DFT results

r²SCAN with HSE06 band edges gives Si(111) covered by Er3Si5, with Pd segregated at the interface (remark: this method failed its lab check; 4f levels left out) a φ_Bn of 0.11 eV and a φ_Bp of 1.00 eV.
DFT-r2SCAN gives SrCaGa2Al2 (P-3m1) a Ga quadrupolar asymmetry parameter η_Q of 0.00, a magnitude of C_Q(Ga) of 27.3 MHz, a highest nuclear quadrupole resonance frequency of gallium of 13.6 MHz, a V_zz at the Al nucleus of 2.56 ×10²¹ V/m², an Al quadrupolar asymmetry parameter η_Q of 0.00 and a magnitude of C_Q(Al) of 9.07 MHz.
DFT-r2SCAN gives Ba2CuUO6 (I4/m) a net spin moment of 0.0 μB per atom.
DFT (LDA) gives a (100) slab of Ti3TlN (#221) a surface formation energy of 1.9 J/m^2.
DFT-r2SCAN predicts that La2Ag3Au2 (#12) has a nearest-neighbour spacing d(Ag–Ag) of 2.87 angstrom, a first-neighbor distance r(Ag–Au) of 2.89 angstrom and a first-neighbor distance r(La–Au) of 3.06 angstrom.
DFT-PBEsol predicts that TaTiCo10 (#47) has a near-Fermi-level density of states (DOS, window half-width ≈ 0.4 eV) of 1.115 states/eV per atom, a spin polarization P close to the Fermi level of -35.71 % and a largest on-site spin moment of 1.328 μB.
r²SCAN+rVV10 gives Ba6As2PCl3 (#12) a V_zz at the As nucleus of 3.55 ×10²¹ V/m², an As quadrupolar asymmetry parameter η_Q of 0.01, a magnitude of C_Q(As) of 26.7 MHz, a highest nuclear quadrupole resonance frequency of arsenic of 13.4 MHz, a V_zz at the P nucleus of 1.39 ×10²¹ V/m² and a P quadrupolar asymmetry parameter η_Q of 0.02.
DFT-r2SCAN gives Ca3Pd4Ga4 (#217) a 3d-projected local density of states at the Fermi level per eV per calcium atom of 0.19, a 4d-projected local density of states at the Fermi level per eV per palladium atom of 0.12, a 4s-projected local density of states at the Fermi level per eV per gallium atom of 0.044 and a 4p-projected local density of states at the Fermi level per eV per gallium atom of 0.30.